Within PET-OMAD-S (machine-learned potential), AgAuLa4Sn4 (space group Cm, No. 8) is found to have a unit cell volume (Z = 2) of 545.0 Å³ and a volume per atom of 27.25 Å³.
CuOSSc (space group P4/nmm, No. 129) was studied in MACE-MPA-0 (machine-learned potential), where its unit cell volume equals 106.9 Å³, its number of atoms in the cell equals 8 and its volume per atom equals 13.36 Å³.
Within SevenNet-l3i5 (machine-learned potential), SeSn2Te (space group P-6m2, No. 187) is found to have a unit cell volume of 121.9 Å³ and a number of formula units Z of 1.
Within DFT (PBEsol), ordered Sn0.1Si0.7Ge0.2 (space group Cm, No. 8) is found to have a unit cell volume (20 atoms) of 435.1 Å³.
Within DFT (PBE), ordered CaCd0.5Zn0.5O2 (space group Pm, No. 6) is found to have a unit cell volume of 129.0 Å³, a number of atoms in the cell of 8 and a volume per atom of 16.13 Å³.
Within DFT (r2SCAN), KAl2Ge (space group P4/nmm) is found to have a unit cell volume (Z = 4) of 367.7 Å³ and a volume per atom of 22.98 Å³.
cubic GeTe (space group Fm-3m, No. 225) was studied in optB86b-vdW, where its unit cell volume (8 atoms) equals 215.5 Å³ and its volume per atom equals 26.94 Å³.
ordered CsBr0.5I0.5 (space group P4/mmm, No. 123) was studied in DFT (PBEsol), where its unit cell volume (4 atoms) equals 206.8 Å³ and its volume per atom equals 51.71 Å³.